Calculated properties

| formula | space group | method | result |
|---|---|---|---|
| K4HgP2 | R-3m | r²SCAN+rVV10 | average on-site IFC (K) 27 N/m; average on-site IFC (Hg) 119 N/m; average on-site IFC (P) 88 N/m |
| monoclinic Ba2Ir3O8 | C2/m, #12 | r2SCAN meta-GGA | average on-site IFC (Ba) 103 N/m; average on-site IFC (Ir) 560 N/m; average on-site IFC (O) 207 N/m |